Calculated properties

According to r2SCAN, Al6Mg2Pd [P-3m1] has a plasma frequency of 5.66 eV, an rms electron group velocity at E_F of 8.21 ×10⁵ m/s, a bulk resistivity × electron mean free path of 13.2 ×10⁻¹⁶ Ω m², a lowest free-carrier plasma energy of 5.11 eV, an ω_p,max of 5.91 eV and a resistivity × MFP along the best axis of 12.4 ×10⁻¹⁶ Ω m². At the r2SCAN level, Ni5Pt6Ru [Immm] shows a plasma frequency of 4.43 eV, an rms electron group velocity at E_F of 3.31 ×10⁵ m/s, a bulk resistivity × electron mean free path of 9.61 ×10⁻¹⁶ Ω m², a lowest free-carrier plasma energy of 4.25 eV, an ω_p,max of 4.67 eV and a resistivity × MFP along the best axis of 9.05 ×10⁻¹⁶ Ω m². At the r2SCAN level, Sr2YIn3 [Cmmm] shows a plasma frequency of 3.57 eV, an rms electron group velocity at E_F of 5.64 ×10⁵ m/s, a bulk resistivity × electron mean free path of 23.7 ×10⁻¹⁶ Ω m², a lowest free-carrier plasma energy of 3.38 eV, an ω_p,max of 3.91 eV and a resistivity × MFP along the best axis of 21.6 ×10⁻¹⁶ Ω m². According to r2SCAN, FePdTi2 [P4/mmm] has a plasma frequency of 4.17 eV, an rms electron group velocity at E_F of 3.92 ×10⁵ m/s, a bulk resistivity × electron mean free path of 11.7 ×10⁻¹⁶ Ω m², a lowest free-carrier plasma energy of 2.60 eV, an ω_p,max of 4.77 eV and a resistivity × MFP along the best axis of 9.15 ×10⁻¹⁶ Ω m². According to r2SCAN, Ca4Cu3In [Pmm2] has a plasma frequency of 3.90 eV, an rms electron group velocity at E_F of 4.90 ×10⁵ m/s, a bulk resistivity × electron mean free path of 17.6 ×10⁻¹⁶ Ω m², a lowest free-carrier plasma energy of 3.06 eV, an ω_p,max of 4.58 eV and a resistivity × MFP along the best axis of 13.0 ×10⁻¹⁶ Ω m². According to r2SCAN, InMgN2Zr4 [P-6m2] has a plasma frequency of 2.82 eV, an rms electron group velocity at E_F of 3.20 ×10⁵ m/s, a bulk resistivity × electron mean free path of 21.8 ×10⁻¹⁶ Ω m², a lowest free-carrier plasma energy of 2.39 eV, an ω_p,max of 3.01 eV and a resistivity × MFP along the best axis of 20.3 ×10⁻¹⁶ Ω m². According to r2SCAN, CaS6Y4 [Cmcm] has a plasma frequency of 2.86 eV, an rms electron group velocity at E_F of 4.95 ×10⁵ m/s, a bulk resistivity × electron mean free path of 32.0 ×10⁻¹⁶ Ω m², a lowest free-carrier plasma energy of 0.63 eV, an ω_p,max of 3.64 eV and a resistivity × MFP along the best axis of 20.8 ×10⁻¹⁶ Ω m². At the r2SCAN+rVV10 level, Ce4Se3Sn [I4/mmm] shows a plasma frequency of 2.53 eV, an rms electron group velocity at E_F of 3.53 ×10⁵ m/s, a bulk resistivity × electron mean free path of 28.2 ×10⁻¹⁶ Ω m², a lowest free-carrier plasma energy of 1.75 eV, an ω_p,max of 2.84 eV and a resistivity × MFP along the best axis of 22.8 ×10⁻¹⁶ Ω m². At the r2SCAN level, Mn2Pd5Pt [Pbam] shows a plasma frequency of 5.47 eV, an rms electron group velocity at E_F of 4.44 ×10⁵ m/s, a bulk resistivity × electron mean free path of 8.89 ×10⁻¹⁶ Ω m², a lowest free-carrier plasma energy of 5.40 eV, an ω_p,max of 5.53 eV and a resistivity × MFP along the best axis of 8.55 ×10⁻¹⁶ Ω m². At the r2SCAN level, ScSe2Y [R-3m] shows a plasma frequency of 5.72 eV, an rms electron group velocity at E_F of 7.06 ×10⁵ m/s, a bulk resistivity × electron mean free path of 11.1 ×10⁻¹⁶ Ω m², a lowest free-carrier plasma energy of 5.69 eV, an ω_p,max of 5.78 eV and a resistivity × MFP along the best axis of 11.0 ×10⁻¹⁶ Ω m². At the r2SCAN level, As2CaLaRh5 [P4/mmm] shows a plasma frequency of 3.80 eV, an rms electron group velocity at E_F of 4.79 ×10⁵ m/s, a bulk resistivity × electron mean free path of 18.5 ×10⁻¹⁶ Ω m², a lowest free-carrier plasma energy of 3.47 eV, an ω_p,max of 3.96 eV and a resistivity × MFP along the best axis of 16.6 ×10⁻¹⁶ Ω m². At the r2SCAN level, Ni9Si2W [P4/mmm] shows a plasma frequency of 2.70 eV, an rms electron group velocity at E_F of 2.07 ×10⁵ m/s, a bulk resistivity × electron mean free path of 15.5 ×10⁻¹⁶ Ω m², a lowest free-carrier plasma energy of 1.57 eV, an ω_p,max of 3.12 eV and a resistivity × MFP along the best axis of 11.9 ×10⁻¹⁶ Ω m². At the r2SCAN level, Mn5As4 [Cmc21] shows a plasma frequency of 2.35 eV, an rms electron group velocity at E_F of 3.21 ×10⁵ m/s, a bulk resistivity × electron mean free path of 34.2 ×10⁻¹⁶ Ω m², a lowest free-carrier plasma energy of 1.72 eV, an ω_p,max of 3.02 eV and a resistivity × MFP along the best axis of 22.4 ×10⁻¹⁶ Ω m². At the r2SCAN level, H2Hf2Os [I4/mmm] shows a plasma frequency of 2.68 eV, an rms electron group velocity at E_F of 5.31 ×10⁵ m/s, a bulk resistivity × electron mean free path of 37.1 ×10⁻¹⁶ Ω m², a lowest free-carrier plasma energy of 2.66 eV, an ω_p,max of 2.74 eV and a resistivity × MFP along the best axis of 35.3 ×10⁻¹⁶ Ω m². At the r2SCAN level, As4S3SiY8 [R-3m] shows a plasma frequency of 3.69 eV, an rms electron group velocity at E_F of 7.50 ×10⁵ m/s, a bulk resistivity × electron mean free path of 27.1 ×10⁻¹⁶ Ω m², a lowest free-carrier plasma energy of 3.69 eV, an ω_p,max of 3.70 eV and a resistivity × MFP along the best axis of 27.1 ×10⁻¹⁶ Ω m². At the r2SCAN+U level, IrMnO4 [Cmmm] shows a plasma frequency of 1.99 eV, an rms electron group velocity at E_F of 2.72 ×10⁵ m/s, a bulk resistivity × electron mean free path of 38.6 ×10⁻¹⁶ Ω m², a lowest free-carrier plasma energy of 1.16 eV, an ω_p,max of 2.53 eV and a resistivity × MFP along the best axis of 25.3 ×10⁻¹⁶ Ω m². At the r2SCAN level, Ga6ScY [P-6m2] shows a plasma frequency of 4.60 eV, an rms electron group velocity at E_F of 7.49 ×10⁵ m/s, a bulk resistivity × electron mean free path of 18.3 ×10⁻¹⁶ Ω m², a lowest free-carrier plasma energy of 3.70 eV, an ω_p,max of 6.02 eV and a resistivity × MFP along the best axis of 10.9 ×10⁻¹⁶ Ω m². According to r2SCAN, AuRhTa2 [P4/mmm] has a plasma frequency of 6.12 eV, an rms electron group velocity at E_F of 5.32 ×10⁵ m/s, a bulk resistivity × electron mean free path of 7.45 ×10⁻¹⁶ Ω m², a lowest free-carrier plasma energy of 5.09 eV, an ω_p,max of 6.58 eV and a resistivity × MFP along the best axis of 6.36 ×10⁻¹⁶ Ω m². At the r2SCAN level, Al5CoY [P4/mmm] shows a plasma frequency of 4.47 eV, an rms electron group velocity at E_F of 7.13 ×10⁵ m/s, a bulk resistivity × electron mean free path of 18.0 ×10⁻¹⁶ Ω m², a lowest free-carrier plasma energy of 2.90 eV, an ω_p,max of 5.08 eV and a resistivity × MFP along the best axis of 14.1 ×10⁻¹⁶ Ω m². At the r2SCAN level, Al4Pt3Y2Zn [P-4m2] shows a plasma frequency of 4.86 eV, an rms electron group velocity at E_F of 5.32 ×10⁵ m/s, a bulk resistivity × electron mean free path of 12.0 ×10⁻¹⁶ Ω m², a lowest free-carrier plasma energy of 2.99 eV, an ω_p,max of 5.57 eV and a resistivity × MFP along the best axis of 9.20 ×10⁻¹⁶ Ω m². At the r2SCAN level, InSc [P4/mmm] shows a plasma frequency of 3.98 eV, an rms electron group velocity at E_F of 4.98 ×10⁵ m/s, a bulk resistivity × electron mean free path of 17.6 ×10⁻¹⁶ Ω m², a lowest free-carrier plasma energy of 3.89 eV, an ω_p,max of 4.02 eV and a resistivity × MFP along the best axis of 16.8 ×10⁻¹⁶ Ω m². According to r2SCAN, B2 CoSi has a plasma frequency of 4.88 eV, an rms electron group velocity at E_F of 5.55 ×10⁵ m/s, a bulk resistivity × electron mean free path of 17.8 ×10⁻¹⁶ Ω m² and a transport spin polarisation of 65 %. According to r2SCAN+rVV10, C4SSr5 [Cm] has a plasma frequency of 2.00 eV, an rms electron group velocity at E_F of 3.93 ×10⁵ m/s, a bulk resistivity × electron mean free path of 50.5 ×10⁻¹⁶ Ω m², a lowest free-carrier plasma energy of 0.45 eV, an ω_p,max of 2.52 eV and a resistivity × MFP along the best axis of 33.6 ×10⁻¹⁶ Ω m². At the r2SCAN level, Ge2Ru2Sc [I4/mmm] shows a plasma frequency of 4.28 eV, an rms electron group velocity at E_F of 4.89 ×10⁵ m/s, a bulk resistivity × electron mean free path of 14.0 ×10⁻¹⁶ Ω m², a lowest free-carrier plasma energy of 3.80 eV, an ω_p,max of 5.12 eV and a resistivity × MFP along the best axis of 9.92 ×10⁻¹⁶ Ω m².